r2SCAN+SOC run on MgSnAsP [I212121] finished: undoped electrical conductivity over relaxation time at 900 K = 0.00097 ×10¹⁸ per Ω m s
PBEsol run on MgSnFeF6 [C2, no. 5], (100) surface plane, 10.5 Å thick film finished: VBM depth below vacuum = 3.86 eV
r2SCAN+U+rVV10 run on Rb3NaMn2Br8 [P-3m1, no. 164] finished: Mn–Br nearest-neighbor distance = 2.44 angstrom, Na–Br nearest-neighbor distance = 2.84 angstrom, Rb–Br nearest-neighbor distance = 3.25 angstrom
PBE0 run on A-lanthanum oxide, complex formed by a substitutional nitrogen impurity at the oxygen site and a substitutional nitrogen impurity at the oxygen site (NO–NO) (remark: the host may rearrange around N_O–N_O(+8); N_O–N_O(+8) may not be converged; N_O–N_O(+4) may not be converged; a level of N_O–N_O may be missing) finished: (4+/8+) CTL above the VBM = 0.89 eV